r2SCAN+rVV10 gives DyPaPo4 [Imm2] an energy above the ground-state hull of 0.0 meV/atom, a DOS(EF) of 0.21 per eV per atom, a Sommerfeld parameter γ from the bare DOS at EF of 3.00 mJ/(mol K²), a volumetric mass density of 10.38 g/cm3, a μ_net without 4f moments of 0.00 μB per formula unit and a ΔHf (incl. SOC) of -0.823 eV/atom.